{"formula": "La3Ir7Pd2", "sg": "R-3m", "xc": "r2SCAN", "volume [Å³/atom]": 18.5}
{"formula": "Cs2 Ge3 Te8 Zn1", "sg": "P212121", "xc": "PBEsol", "calculated band gap [eV]": 0.36, "measured": "band gap 1.07 eV (orthorhombic)"}
{"formula": "Br2 F4 K1 V1", "sg": "C2/m", "xc": "r2SCAN+rVV10", "energy above hull [meV/atom]": 100, "cohesive energy [eV/atom]": 3.95, "density [g/cm³]": 3.45}
{"formula": "Ge4 O9 Sn1", "sg": "C2", "xc": "r2SCAN", "remark": "elastically unstable", "elastic constant (C44) [GPa]": 54.2, "elastic constant (C55) [GPa]": 64.5, "elastic constant (C66) [GPa]": 1.1, "elastic constant (C15) [GPa]": -7.2, "elastic constant (C25) [GPa]": -15.6, "elastic constant (C35) [GPa]": -3.5}
{"formula": "Mg6 O8 Sn1", "sg": "Fm-3m", "case": "Al-on-Mg substitution (AlMg), in the growth that favours it most", "xc": "r2SCAN with HSE06 band edges", "remark": "further charges may be stable; The perfect crystal gains by a distortion that a defect or a carrier set off in another calculation, so it is probably unstable at 0 K, and these numbers are for the undistorted form", "formation energy with Fermi level at valence band top (charge +1) [eV]": -2.25}
{"formula": "K2CeMnO4", "sg": "P2/m", "xc": "r2SCAN+U", "shear modulus [GPa]": 39, "Young's modulus [GPa]": 102}
{"formula": "Al2 C1 Mo3", "sg": "P4132", "case": "Sn-on-Al substitution (SnAl), 1 in 16", "xc": "r2SCAN", "remark": "doubtful: the cells may differ in a second way, such as a distortion that only some of them made, so their differences needn't come from the stated change", "density of states within about 0.4 eV of the Fermi level [states/eV per atom]": 0.613}
{"formula": "Au1 Ca1 Sb1", "sg": "F-43m", "xc": "PET-MAD-S 1.6 (machine-learned potential)", "highest zone-centre vibration of the computed cell [cm⁻¹]": 213.6}
{"formula": "K2NiF4-type Rb2MgF4", "sg": "I4/mmm", "xc": "PBEsol", "volume [Å³/atom]": 16.1}
{"formula": "C18H16N2O4", "sg": "P-1", "xc": "r2SCAN+D3(BJ)", "remark": "doubtful", "electron effective mass [m_e]": 2.96}
{"formula": "Ba1 Si2", "sg": "P6/mmm", "case": "-2% biaxial strain in the (11-20) plane", "xc": "r2SCAN", "density of states within about 0.2 eV of the Fermi level [states/eV per atom]": 0.562, "mean Fermi velocity [10⁵ m/s]": 5.781, "energy relative to the unstrained cell [meV/atom]": 4.457, "mean in-plane stress, positive in tension [GPa]": -2.040}
{"formula": "Al1 Cr1 Mg1 S4", "sg": "Imma", "xc": "r2SCAN", "energy above hull [meV/atom]": 35, "cohesive energy [eV/atom]": 4.23, "density [g/cm³]": 2.96}
{"formula": "LiAgInF5", "sg": "C2/c", "xc": "r2SCAN", "energy above hull [meV/atom]": 25, "cohesive energy [eV/atom]": 3.89, "density [g/cm³]": 4.74}
{"formula": "Ba2HfF8", "sg": "Cm", "xc": "r2SCAN", "hole mass (at 8° from a) [m_e]": 8.9, "hole mass (at 8° from the normal to the ab plane) [m_e]": 29}
{"formula": "Fm-3m GdSb(100) on Pnnm OsAs2(101)", "xc": "r2SCAN+rVV10", "remark": "this method failed a lab check: work of separation", "work of separation [J/m²]": 1.82}
{"formula": "K2 Na2 Np1 O4", "sg": "C2/m", "xc": "r2SCAN shifted to the HSE06 gap", "refractive index at 589 nm (at 20° from c)": 1.76, "refractive index at 589 nm (along b)": 1.79, "refractive index at 589 nm (at 57° from a)": 1.88}
{"formula": "amorphous Si0.83Al0.17Ox", "xc": "r2SCAN", "remark": "a learned potential made the glass", "formation energy [eV/atom]": -2.934}
{"formula": "F6 Li2 Zr1", "sg": "P-31m", "case": "hole transport", "xc": "r2SCAN + SOC", "remark": "The holes are so heavy that they may hop rather than move in bands, which the calculation assumes", "highest power factor over relaxation time (300 K) [×10¹⁰ W/(m K² s)]": 24, "highest power factor over relaxation time (600 K) [×10¹⁰ W/(m K² s)]": 27, "highest power factor over relaxation time (900 K) [×10¹⁰ W/(m K² s)]": 27}
{"formula": "C2H18N8O8P2", "sg": "P-1", "xc": "r2SCAN+rVV10", "bulk modulus [GPa]": 19}
{"formula": "As2 Mg4 O9", "sg": "P-3c1", "xc": "r2SCAN", "magnetic moment [μB/atom]": 0.00}
{"formula": "Al2 C5 Si2 Zr2", "sg": "R-3m", "case": "neutral vacancy on the Al sublattice (VAl), 33-atom cell, from the pure elements", "xc": "HSE06", "remark": "doubtful: it includes the strain energy of another functional's geometry", "formation energy [eV]": 4.59}
{"formula": "Ga1 O6 Ru1 Sr2", "sg": "C2/m", "xc": "r2SCAN", "field gradient Vzz (Sr) [×10²¹ V/m²]": -1.85, "field gradient's asymmetry (Sr)": 0.50, "quadrupole coupling size (Sr) [MHz]": 13.6, "highest NQR line (Sr) [MHz]": 2.22, "field gradient Vzz (Ga) [×10²¹ V/m²]": -0.60, "field gradient's asymmetry (Ga)": 0.55}
{"formula": "orthorhombic AgF2", "xc": "r2SCAN", "distance to the next valence band of its spin [eV]": 0.00}
{"formula": "Cl2 I2 Sn1", "sg": "C2/c", "xc": "r2SCAN+rVV10", "energy to give off solid I [eV per I atom]": 0.14, "mass that the first step gives off as I [%]": 57.2}
{"formula": "Sc2CrRe3", "sg": "R-3m", "xc": "r2SCAN", "plasma frequency [eV]": 3.94, "rms Fermi velocity [×10⁵ m/s]": 4.51, "resistivity times mean free path [×10⁻¹⁶ Ω m²]": 15.7, "lowest plasma frequency [eV]": 1.84, "highest plasma frequency [eV]": 4.65, "resistivity times mean free path along best axis [×10⁻¹⁶ Ω m²]": 11.6}
{"formula": "I6 Na2 Sc1 Tl1", "sg": "R3", "xc": "r2SCAN+rVV10", "formation energy [eV/atom]": -1.26}
{"formula": "Co3 Hf4 Rh1", "sg": "R-3m", "xc": "r2SCAN", "magnetisation [T]": 0.33, "spin polarisation at Fermi level [%]": 56}
{"formula": "Br1 Sb2 Te1", "sg": "R-3m", "xc": "r2SCAN+rVV10", "energy above hull [meV/atom]": 29, "cohesive energy [eV/atom]": 2.66, "density [g/cm³]": 5.54, "formation energy with spin-orbit coupling [eV/atom]": -0.259}
{"formula": "Ag2 La3 Si4 Zn2", "sg": "Immm", "xc": "r2SCAN", "resistivity times mean free path along worst axis [×10⁻¹⁶ Ω m²]": 30.5}
{"formula": "Cu3 Se3 Sr1", "sg": "R-3", "xc": "HSE06", "calculated band gap [eV]": 0.00}
{"formula": "Ta5 V1", "sg": "Cmmm", "case": "+0.75% biaxial strain in the (010) plane", "xc": "r2SCAN+SOC", "calculated band gap [eV]": 0.00}
{"formula": "Rb2Tl2RhO6", "sg": "C2/m", "xc": "r2SCAN", "mean Bader charge (Rb) [e]": 0.86, "mean Bader charge (Tl) [e]": 1.44, "mean Bader charge (Rh) [e]": 1.66, "mean Bader charge (O) [e]": -1.04}